DFT results

Q: What does r2SCAN give for NiGe on a BAs(001) substrate?
A: The specific interfacial energy is 1.04 J m⁻².